crystal; space group; functional; result
lithium tetrafluoroaurate; Fddd; r²SCAN+U; "crystal density 5.63 g/cm3; energy relative to the most stable decomposition products 64 meV/atom"
BeSO4; I-4; DFT (PBE); computed direct gap E_g,dir 7.287 eV